DFT results

Pb2C (No. 119); HISS; unit cell volume: 289.2 Å³; number of formula units Z: 4
K3As7 (P-3); PBE; cell volume V (Z = 2): 726.6 Å³
ordered PtSn0.5Ge0.5Se (No. 4); r2SCAN; volume of the unit cell: 237.9 Å³; number of atoms in the cell: 12
LaSeCl (Pmmn); LDA; unit-cell volume: 167.6 Å³; number of atoms in the cell: 6
AlBP2 (P-4m2); PBEsol+D3(BJ); unit cell volume: 61.55 Å³; number of formula units Z: 1
AgMgGaSe3 (Cm); r2SCAN+rVV10; conventional cell volume: 300.8 Å³; number of formula units Z: 2
Ag2NiO3 (No. 164); r2SCAN+U; volume of the unit cell (Z = 1): 67.32 Å³; volume per atom: 11.22 Å³
β-CuCNS (R3m); MACE-MPA-0 (machine-learned potential); unit cell volume (hexagonal axes): 215.3 Å³; number of atoms in the cell: 12
ZnPtPd2 (No. 123); LDA; unit-cell volume: 55.86 Å³; number of atoms in the cell: 4; volume per atom: 13.96 Å³
MgRuO4F (No. 12); SevenNet-l3i5 (machine-learned potential); conventional cell volume: 463.1 Å³; number of formula units Z: 4
CaAl2O(BO3)2 (No. 155); PBEsol; cell volume V (hexagonal axes): 471.6 Å³; number of atoms in the cell: 36
zirconium disilicide (No. 63); r2SCAN+D3; cell volume V: 197.5 Å³; number of atoms in the cell: 12
C5N4 (No. 161); rVV10; cell volume (hexagonal axes, 54 atoms): 754.9 Å³
Al6TeO12 (No. 163); HSE06; volume of the unit cell: 336.3 Å³; number of atoms in the cell: 38
GdSI (No. 59); PBE; conventional cell volume: 239.4 Å³; number of formula units Z: 2; volume per atom: 39.90 Å³
AlInO3 (No. 12); PBEsol; unit cell volume (20 atoms): 236.8 Å³